DFT results

With HSE06, we obtain for SnCuIr2 (space group Fm-3m) a bulk elastic modulus of 236 GPa.
Calculations on Al6HfSc (space group P4/mmm) with r2SCAN yield a bulk elastic modulus of 103 GPa.
With r2SCAN, we obtain for Nb2TaTi4Hf2 (space group P-1) a bulk elastic modulus of 130 GPa.
Calculations on MoCsO2F3 (space group Imma) with r2SCAN+rVV10 yield a bulk elastic modulus of 28 GPa.